With PBEsol, we obtain for ZnAgBaAs2 (I-4m2) a lowest optical phonon at the zone centre (negative if imaginary) of 36.50 cm⁻¹. With r²SCAN+D3(BJ), we obtain for Ga2TeS (P63mc) (+2.4% biaxial strain in the (0001) plane, other dimensions held) a lowest optical phonon at the zone centre (negative if imaginary) of 16.07 cm⁻¹. Calculations on Ag4KCsRb2S4 (C2/m) (+2% biaxial strain parallel to (100)) with HSE06 yield a lowest optical phonon at the zone centre (negative if imaginary) of 44.11 cm⁻¹. Calculations on AlInSc2N4 (P4mm) with r2SCAN yield a lowest optical phonon at the zone centre (negative if imaginary) of -160.0 cm⁻¹. With rev-vdW-DF2, we obtain for Sb2Se2Te (R-3m) (at p = 1.5 GPa) a lowest optical phonon at the zone centre (negative if imaginary) of 58.95 cm⁻¹. Calculations on HfSSe (P3m1) (at p = 6 GPa) with rVV10 yield a lowest optical phonon at the zone centre (negative if imaginary) of 25.49 cm⁻¹. Calculations on Zn3CdO4 (P-4m2) (+1% uniaxial strain parallel to [001]) with r2SCAN yield a lowest optical phonon at the zone centre (negative if imaginary) of 63.58 cm⁻¹. Calculations on C4H3Cl2NS (P21/c) with PET-OMAD-S+D3(BJ) (machine-learned potential) yield a lowest optical phonon at the zone centre (negative if imaginary) of 28.74 cm⁻¹.